Simulation summary

zirconium platinum copper silicide (Zr2Pt3CuSi4) (No. 115) was studied in DFT-r2SCAN, where its volume of the unit cell (10 atoms) equals 157.6 Å³.
magnesium zinc hafnium oxide (MgZnHf4O10) (No. 38) was studied in DFT-PBEsol, where its unit cell volume (32 atoms) equals 420.1 Å³.
Within PET-OMat-S+D3(BJ) (machine-learned potential), CuAg2AsSe4 (No. 5) is found to have a unit cell volume of 382.1 Å³ and a number of formula units Z of 2.
potassium cadmium phosphide (K4CdP2) (No. 166) was studied in PBEsol+D3, where its cell volume V (hexagonal axes) equals 711.3 Å³ and its number of formula units Z equals 3.